1. orthorhombic Au2GeO3 (Cmc2_1, no. 36): r2SCAN meta-GGA cell volume V 400.1 Å³, number of formula units Z 4
2. orthorhombic YAlO3: DFT (PBEsol) volume of the unit cell 202.6 Å³, number of atoms in the cell 20, volume per atom 10.13 Å³
3. HfZr2S4Se2 (P-3m1): rVV10 cell volume V (9 atoms) 215.3 Å³
4. hexagonal HfCo6Si4 (P-6m2, no. 187): r2SCAN meta-GGA conventional cell volume 128.0 Å³, number of atoms in the cell 11
5. tetragonal CrPtPd6 (P4/mmm, no. 123): r2SCAN meta-GGA unit cell volume (8 atoms) 119.0 Å³, volume per atom 14.87 Å³
6. trigonal In2AlAs3 (P3m1, no. 156): DFT (PBE) cell volume V 164.9 Å³, number of atoms in the cell 6
7. CuFeF4 (C2/m): r2SCAN meta-GGA unit cell volume 141.2 Å³, number of formula units Z 2
8. tetragonal Mn2NiP (I-4, no. 82): r2SCAN meta-GGA unit cell volume 407.0 Å³, number of atoms in the cell 32
9. tetragonal TiZn (P4/mmm, no. 123): r2SCAN+rVV10 volume of the conventional unit cell 30.36 Å³, number of formula units Z 1, volume per atom 15.18 Å³
10. MgZn7O8 (P3m1): r2SCAN meta-GGA unit cell volume 189.0 Å³, number of atoms in the cell 16
11. omega-phase Zr: r2SCAN meta-GGA cell volume V (3 atoms) 69.42 Å³
12. cubic ScMnFe4 (F-43m, no. 216): r2SCAN meta-GGA unit cell volume (24 atoms) 336.0 Å³
13. SrAgZn2In (Imm2): DFT (PBEsol) conventional cell volume 219.9 Å³, number of atoms in the cell 10
14. orthorhombic ScAlGe (Cmcm, no. 63): PET-MAD-S 1.6 (machine-learned potential) unit cell volume (12 atoms) 214.5 Å³
15. wurtzite ZnS: Stillinger-Weber (force field) volume of the unit cell (4 atoms) 78.98 Å³
16. hexagonal Sr3CoC3N3 (P6_3/m, no. 176): HSE06 hybrid DFT unit cell volume (Z = 2) 350.9 Å³